Computed values

Crystal; Space group; Method; Result
Sc2S (scandium sulfide); P-3m1; r2SCAN; "volume of the conventional unit cell 62.16 Å³; number of formula units Z 1; volume per atom 20.72 Å³"
CdI2-type ZrSe2; -; PBE; unit cell volume (3 atoms) 86.01 Å³